Computed values

Calculations on a magnesium vacancy defect (VMg) in Na2Mg2NiH6 (Pnma) with r2SCAN with HSE06 band edges (remark: further charges may be stable) yield a number of unpaired electrons in the 0 charge state of 0.00, a number of unpaired electrons in the -1 charge state of 1 and a number of unpaired electrons in the -2 charge state of 0.00.
Calculations on BiCmO2Cl2 (P4mm) with r2SCAN meta-GGA yield a highest spin moment in any atom-centred sphere of 6.42 Bohr magnetons.
Calculations on LuSeF (P-6m2) with r2SCAN meta-GGA yield a ρ_calc of 8.722 g cm⁻³, a mean nearest-neighbour distance of 2.502 Å, an a-axis length of 3.908 Å, a unit-cell edge length c of 3.928 Å and a smallest separation between any lutetium atom and another atom of 2.256 Å.
Calculations on CdPbGeO4 (Pmc21) with r2SCAN meta-GGA yield a formation energy from the elements of -1.04 eV atom⁻¹.
Calculations on Ba3Mg4Si4 (Immm) with r2SCAN meta-GGA yield a number of 5p electrons per barium atom in filled states of 6.0, an occupied Ba 5p band centre relative to EF of -13.71 eV, a number of 3p electrons per silicon atom in filled states of 4.2 and an occupied Si 3p band centre relative to EF of -2.02 eV.
Calculations on Sr4SeS3 (C2/m) with HSE06 hybrid DFT yield a calculated smallest direct gap of 3.67 eV and a calculated SOC-corrected band gap of 3.20 eV.
Calculations on LaMg2 (P6/mmm) with r2SCAN meta-GGA yield a reflectance (λ = 450 nm) of 66 %, a reflectance (λ = 550 nm) of 71 %, a reflectance (λ = 633 nm) of 69 % and a reflectance (λ = 650 nm) of 68 %.
With r2SCAN meta-GGA, we obtain for V6RhSn (Pm-3) (remark: The state that began with all its spins parallel has lost its moments, and lies 2.4 meV per spin above this order in r2SCAN, which is far less than parallel spins do in the model. So its spins don't follow the model, and none of these values can be relied on) a Néel temperature of 71 K, a spin wave (SW) bandwidth WSW of 156 meV and a maximum magnon velocity of 39 km/s.